PBEsol gives Mn5B6 [No. 65] (FM spin arrangement) a calculated band gap of 0.00 eV.